Simulation summary

r2SCAN+rVV10 predicts that La2GeCl2 (space group R-3m) has a magnetic moment per formula unit of 0.00 μB.
r2SCAN+rVV10 gives Ag2Bi2O3 (space group P-1) a magnetic moment per formula unit of 0.00 μB.
r2SCAN+U gives inverse spinel Fe2CoO4 (space group P4122) a magnetic moment per formula unit of 3.00 μB.
r2SCAN+rVV10 gives InSeI (space group P3m1) a magnetic moment per formula unit of 0.00 μB.
r²SCAN predicts that Sn5Ag3P6 (space group R3m) has a magnetic moment per formula unit of 0.00 μB.
r²SCAN predicts that Na2O2Cl (space group C2/m) has a magnetic moment per formula unit of 1.0 μB.
r²SCAN predicts that FeCoLi2F7 (space group Imma) (remark: another spin order may be lower) has a magnetic moment per formula unit of 2.00 μB.
vdW-DF3-opt2 gives VCl3 (space group R-3) a magnetic moment per formula unit of 2.0 μB.
r²SCAN predicts that Co2OCl2 (space group Fddd) has a magnetic moment per formula unit of 0.00 μB.
r2SCAN+U gives kamiokite (Mo3Fe2O8) (remark: in its own antiferromagnetic order) a magnetic moment per formula unit of 0.00 μB.
PBEsol predicts that RbNaZrF6 (space group P4/nmm) has a magnetic moment per formula unit of 0.00 μB.
r2SCAN+rVV10 predicts that Pt2Re (space group P-3m1) has a magnetic moment per formula unit of 0.00 μB.
r²SCAN predicts that AgPt3O (space group P2/m) (remark: the magnetic order is undecided) has a magnetic moment per formula unit of 0.4 μB.
r²SCAN predicts that CaLa3Si8 (space group P-4m2) has a magnetic moment per formula unit of 0.00 μB.
r²SCAN predicts that CeGa3B3 (space group R3m) (remark: another spin order may be lower) has a magnetic moment per formula unit of 1.40 μB.
HSE06 predicts that Al3CuAs2Te2 (space group P-4m2) has a magnetic moment per formula unit of 0.00 μB.
r²SCAN predicts that VLuH4 (space group P4/mmm) has a magnetic moment per formula unit of 1.78 μB.
vdW-DF2 gives AgTlSe2 (space group P-31m) a magnetic moment per formula unit of 0.00 μB.
r²SCAN gives AgCeSe2 (space group I41md) a magnetic moment per formula unit of 0.00 μB.
r²SCAN predicts that MnRe2O8 (space group P-3m1) has a magnetic moment per formula unit of 0.00 μB.
r2SCAN+rVV10 predicts that AlBeZnAgTe4 (space group P222) has a magnetic moment per formula unit of 0.00 μB.
r²SCAN gives Ca5Te3O14 (space group Cmce) a magnetic moment per formula unit of 0.00 μB.
LAK gives Al2Co2Ni (space group P3m1) (remark: another spin order may be lower) a magnetic moment per formula unit of 3.42 μB.
r²SCAN predicts that Li2Cs2SiO4 (space group P-1) has a magnetic moment per formula unit of 0.00 μB.
r²SCAN predicts that rock-salt CeS has a magnetic moment per formula unit of 0.00 μB.
r2SCAN+rVV10 predicts that SrMgTe2 (space group Pnma) has a magnetic moment per formula unit of 0.00 μB.
WC gives Ru5Co (space group P-3m1) (remark: another spin order may be lower) a magnetic moment per formula unit of 1.11 μB.
r²SCAN gives Nb2LaRbO7 (space group P4/mmm) a magnetic moment per formula unit of 0.00 μB.
r²SCAN gives YScV2O8 (space group I-4m2) a magnetic moment per formula unit of 0.00 μB.
PBE predicts that ScCrGe2 (space group Cmcm) (remark: another spin order may be lower) has a magnetic moment per formula unit of 1.70 μB.
r²SCAN gives Au2Ti4C3 (space group P-3m1) a magnetic moment per formula unit of 0.00 μB.
r²SCAN predicts that CoGdSi2 (space group Cmcm) has a magnetic moment per formula unit of 0.00 μB.